Calculations on crystalline Hf3TiN4/amorphous HfO2, interfacial oxygen 2 nm⁻² with r2SCAN meta-GGA (remark: a learned potential made the glass) yield a workfunction of the detached gate metal of 4.778 eV and a work of separation with slabs frozen at the interface geometry of 4.417 J/m².
Calculations on largely disordered Y3Nb/amorphous ZrO2, interfacial oxygen 4.5 nm⁻² with r2SCAN meta-GGA (remark: a learned potential made the glass) yield a workfunction of the detached gate metal of 3.165 eV.